Calculated properties

At the r²SCAN shifted to the HSE06 gap level, Rb2LiPuF6 in Fm-3m, #225 shows a direct optical absorption onset E_onset at 10 μm⁻¹ of 6.64 eV, an α at 589 nm (direct transitions only) of 0.00 per μm and an ideal solar cell efficiency η (thickness L = 0.5 μm, direct absorption) of 0.0 %.